[r2SCAN+rVV10] trigonal ordered W₀.₇₅Mo₀.₂₅TeSe (space group P3m1, #156): unit cell volume = 276.5 Å³, number of atoms in the cell = 12
[GFN1-xTB (tight binding)] rhombohedral TaSi₆C₃Ge₄ (space group R3m, #160): unit cell volume (hexagonal axes, 42 atoms) = 728.2 Å³, volume per atom = 17.34 Å³